Within r²SCAN with spin–orbit coupling, Mn₂RuTe₆ (space group P3̄1m, #162) is found to have a Mn orbital magnetic moment (spin quantization axis along [1 1̄ 0]) of 0.047 μ_B. MnCr2Se2S2 (space group F-43m) was studied in r²SCAN with spin–orbit coupling, where its Cr orbital magnetic moment (spin quantization axis along a) equals -0.013 μ_B and its Se orbital magnetic moment (spin quantization axis along a) equals 0.004 μ_B. Ti6CoBi2 (space group P-62m) was studied in r²SCAN with spin–orbit coupling, where its orbital magnetic moment of cobalt with spins along the b axis equals 0.019 μ_B. Within r²SCAN with spin–orbit coupling, MnRhCu₂ (space group P4/mmm, #123) is found to have a local orbital moment on Rh for spin quantisation along the c axis of -0.015 μ_B. Rb₂CoAuO₄ (space group Amm2, #38) was studied in r²SCAN with spin–orbit coupling, where its Co orbital magnetic moment (spin quantization axis along a) equals 0.077 μ_B and its local orbital moment on Co for spin quantisation along the c axis equals 0.082 μ_B. Within r²SCAN with spin–orbit coupling, Co₅PtS₈ (space group F4̄3m, #216) is found to have a Pt orbital magnetic moment (spin quantization axis along a) of 0.049 μ_B. Within r²SCAN with spin–orbit coupling, FeIrCuGa (space group F4̄3m, #216) is found to have a Fe orbital magnetic moment (spin quantization axis along a) of 0.074 μ_B, an Ir orbital magnetic moment (spin quantization axis along a) of 0.007 μ_B and a Cu orbital magnetic moment (spin quantization axis along a) of -0.002 μ_B. Within r²SCAN with spin–orbit coupling, Ti₂MnFeIr₂Al₂ (space group P4̄m2, #115) is found to have a local orbital moment on Ti for spin quantisation along the c axis of -0.007 μ_B.